When orthorhombic CaGe2S4 (space group Pnma) is calculated with r²SCAN, the a-axis hole effective mass is 0.69 m_0, the m_h* along c is 1.2 m_0 and the m*_h,b is 3.8 m_0.

When substitutional germanium on the arsenic site in monoclinic Sr2Zn2As3 (space group C2/m) (4i site, fractional coordinates 0.11, 0, 0.96, growth regime where this defect forms most readily) is calculated with r2SCAN with HSE06 band edges, the defect formation energy at the valence band maximum (q = 0) is 1.41 eV and the defect formation energy at the valence band maximum (q = -1) is 1.42 eV.

When triclinic Ca2CoRhO6 (space group P-1) is calculated with r2SCAN+U, the C45 is 14.6 GPa, the C46 is -2.5 GPa and the C56 is 3.0 GPa.

We ran r²SCAN on rhombohedral PtAg (space group R-3m) (biaxially strained by +0.5% in the (0001) plane) and found that its (0001) out-of-plane strain is -0.470 %.